formula & symmetry & case & theory & remark & result & observed \\
\hline
NaYS₂ (sodium yttrium sulfide) & R-3m, #166 & - & HSE06 & - & calculated least direct gap 4.15 eV & - \\
TiBr₂ (titanium bromide) & Fm-3m, #225 & - & PBEsol & - & density 4.981 g/cm³; mean distance to the nearest neighbour 2.822 Å; lattice constant a 6.518 Å; mean distance from the Br site to its 4 nearest neighbours 2.822 Å & TiBr2 (CdI2 type, P-3m1): density = 4.66 g/cm³ (X-ray diffraction) \\
RbY₂AsS₂ & P-3m1, #164 & - & r2SCAN & - & density 4.18 g/cm³; energy above competing phases 6 meV/atom; cohesive energy 5.00 eV/atom & - \\
zincblende ZnS & - & +2.4% uniaxial deformation along [111] & GW (G₀W₀@PBE) & - & calculated smallest direct gap 3.199 eV & unstrained ZnS (sphalerite, F-43m): band gap = 3.6 eV (at Γ) \\
GeSn₂N₄ & Pm, #6 & under an applied pressure of 4 GPa & r2SCAN & doubtful & hole mass (harmonic mean over directions) 1.805 m_e & - \\
Ho4OsZn3 & P4/mmm & - & r2SCAN & - & density 10.21 g/cm³; energy above competing phases 26 meV/atom; states at Fermi level 0.65 per eV per atom & - \\
NaBiFe₂O₅ (sodium bismuth iron oxide) & P4/mmm, #123 & - & r2SCAN+rVV10 & - & energy of formation -1.62 eV/atom & - \\
Cu₄Mn₇O₁₆ (copper manganese oxide) & C2/m, #12 & - & HSE06 & - & calculated band gap 1.15 eV & - \\